DFT results

| Formula | Space group | Theory | Result |
|---|---|---|---|
| trigonal Ge6SSeTe4 | P3m1 | r²SCAN+rVV10 | unit cell volume (Z = 1) 302.6 Å³; volume per atom 25.22 Å³ |
| orthorhombic In2TeMoO8 | Cmmm | MACE-MPA-0 (machine-learned potential) | volume of the unit cell (Z = 2) 309.1 Å³; volume per atom 12.88 Å³ |